DFT results

Calculations on Pt3Ni3Nb2 (space group R32, rhombohedral) with r2SCAN meta-GGA yield a states at the Fermi level of 0.62 per eV per atom.
With MACE-MPA-0 (machine-learned potential), we obtain for BaCaGe2O6 (space group Fm-3m) a lowest optical phonon at the zone centre (negative if imaginary) of -141.9 cm⁻¹.
With r2SCAN with HSE06 band edges, we obtain for Zn-site Li in defect chalcopyrite zinc thiogallate (remark: further charges may be stable) a transition level above valence band (0/-1) of 0.65 eV and a transition level below conduction band (0/-1) of 2.89 eV.
Calculations on Nb4InC2Bi (space group P-6m2, hexagonal) with r2SCAN meta-GGA yield a unscreened plasma energy of free electrons of 4.25 eV, a least unscreened plasma energy over polarisations of 2.53 eV, a lowest plasmon of 17.65 eV, a plasmonic quality −ε1/ε2 at 633 nm of 0.05, a sunlight absorbed by an opaque piece of 42 % and a daylight through a 10 nm film of 23 %.